DFT results

When La2STe2 (Ibam) is calculated with r2SCAN+rVV10, the formation energy is -2.04 eV/atom.